First-principles data

According to r2SCAN+rVV10 with HSE06 band edges, a hexagonal MnBi(10-10)/spinel Mg2GeO4(110) stack (remark: this method failed a lab check: a barrier's change between two metals on one substrate) has a barrier height ΦBn of 1.19 eV and a barrier height ΦBp of 4.06 eV.

According to r2SCAN+rVV10 with HSE06 band edges, ML InSe on a VTe2 electrode (remark: this method failed a lab check: a barrier's change between two contacts, against spectra) has a barrier height ΦBn of 0.781 eV and a barrier height ΦBp of 1.631 eV.

According to r2SCAN+rVV10 with HSE06 band edges, Ag(001) bonded to LaGaO3(120) has a barrier height ΦBn of 2.33 eV.

At the r2SCAN+rVV10 with HSE06 band edges level, a hexagonal Mg(10-10)/orthorhombic AlGaN2(010) [wurtzite (10-10)] stack (remark: this method failed a lab check: a barrier's change between two metals on one substrate) shows a barrier height ΦBn of 2.22 eV and a barrier height ΦBp of 2.17 eV.

According to r2SCAN with HSE06 band edges, the interface between Sc3RuC4 and ZnO(000-1) (remark: this method failed its lab check) has a barrier height ΦBn of -0.37 eV and a barrier height ΦBp of 2.87 eV.

According to r2SCAN+rVV10 with HSE06 band edges, P6/mmm YbSi2(11-20) on Fm-3m Cs2PtCl6(111) (remark: this method failed a lab check: a barrier's change between two metals on one substrate) has a barrier height ΦBn of 1.43 eV and a barrier height ΦBp of 1.72 eV.

At the r2SCAN with HSE06 band edges level, the interface between NiSi2 and Ga2AsP(001) (remark: this method failed a lab check: a barrier's change between two contacts on one III–V crystal; this method failed a lab check: a barrier's change between two nitrides or other such compounds on Si or Ge) shows a barrier height ΦBn of 1.36 eV and a barrier height ΦBp of 0.450 eV.

According to r2SCAN+rVV10 with HSE06 band edges, Fm-3m NiSi2(111) on P-3m1 ZrS2(0001) (remark: this method failed a lab check: a barrier's change between two metals on one substrate) has a barrier height ΦBn of 0.21 eV and a barrier height ΦBp of 1.46 eV.

According to r2SCAN+rVV10 with HSE06 band edges, a monoclinic MoO2(010)/cubic GaP(110) stack (remark: this method failed a lab check: a barrier's change between two metals on one substrate) has a barrier height ΦBn of 1.28 eV and a barrier height ΦBp of 0.93 eV.

According to r2SCAN+rVV10 with HSE06 band edges, CuAu(101) on HfO2(210) (polar orthorhombic hafnia structure) has a barrier height ΦBn of 2.92 eV.

At the r2SCAN+rVV10 with HSE06 band edges level, Cu(111) on Sr-ended SrSnO3(010) (orthorhombic perovskite structure) shows a barrier height ΦBn of 0.61 eV.

At the r2SCAN with HSE06 band edges level, the interface between α-FeSi2 and GaN(10-10) (remark: this method failed its lab check) shows a barrier height ΦBn of 0.57 eV and a barrier height ΦBp of 2.58 eV.

At the r2SCAN with HSE06 band edges level, W on 4H-SiC(000-1) (remark: this method failed its lab check) shows a barrier height ΦBn of 1.32 eV and a barrier height ΦBp of 1.82 eV. In the lab, W on SiC shows a Schottky barrier for holes of 1.89 eV (p-type, CVD W). In the lab, W on SiC (4H) shows a Schottky barrier for electrons of 1.17 eV (film, (0001) face, n-type, as deposited, I-V).

At the r2SCAN+rVV10 with HSE06 band edges level, Pd(001) bonded to Na2O(111) shows a barrier height ΦBn of 2.53 eV.

According to r2SCAN with hybrid band edges, amorphous Si0.9Zn0.1O1.9 on monolayer MoS2 (remark: a learned potential made the glass; this method failed its lab check) has a conduction band offset (Si0.9Zn0.1O1.9 relative to MoS2) of 2.503 eV and a valence band offset (barrier for holes) of 4.311 eV.

At the r2SCAN+rVV10 with HSE06 band edges level, a fcc Au(100)/orthorhombic PtGeSe(010) stack (remark: this method failed a lab check: a barrier's change between two metals on one substrate) shows a barrier height ΦBn of 0.299 eV and a barrier height ΦBp of 0.599 eV.

At the r2SCAN+rVV10 with HSE06 band edges level, a TiSi2(010) [Cmcm]/hexagonal AlN(10-10) stack (remark: this method failed a lab check: a barrier's change between two metals on one substrate) shows a barrier height ΦBn of 1.98 eV and a barrier height ΦBp of 3.66 eV.

At the r2SCAN+rVV10 with HSE06 band edges level, a rutile RuO2(100)/rhombohedral RbLaSe2(10-14) stack (remark: this method failed a lab check: a barrier's change between two metals on one substrate) shows a barrier height ΦBn of 2.21 eV and a barrier height ΦBp of 0.664 eV.

According to r2SCAN with HSE06 band edges, the interface between V2Ga5 and Si(111) (remark: this method failed its lab check) has a barrier height ΦBn of 0.54 eV and a barrier height ΦBp of 0.58 eV.

At the r2SCAN with HSE06 band edges level, the interface between Hf and O-terminated diamond(001) (remark: this method failed its lab check) shows a barrier height ΦBn of 2.93 eV and a barrier height ΦBp of 2.37 eV.

According to r2SCAN with hybrid band edges, amorphous Si0.6Sr0.4O0.97N0.42 on 4H-SiC (remark: a learned potential made the glass; this method failed a lab check: barrier for electrons) has a conduction band offset (Si0.6Sr0.4O0.97N0.42 relative to 4H-SiC) of 1.393 eV.

At the r2SCAN+rVV10 with HSE06 band edges level, a fcc Al(110)/tetragonal AgTcO4(112) stack (remark: this method failed a lab check: a barrier's change between two metals on one substrate) shows a barrier height ΦBn of 0.18 eV and a barrier height ΦBp of 2.33 eV.

At the r2SCAN with HSE06 band edges level, the interface between ReO3 and AlGaSb2(001) (remark: this method failed its lab check) shows a barrier height ΦBn of 0.91 eV and a barrier height ΦBp of -0.07 eV.

According to r2SCAN+rVV10 with HSE06 band edges, an orthorhombic ScGe(010)/perovskite LaLuO3(100) stack (remark: this method failed a lab check: a barrier's change between two metals on one substrate) has a barrier height ΦBn of 2.46 eV and a barrier height ΦBp of 4.09 eV.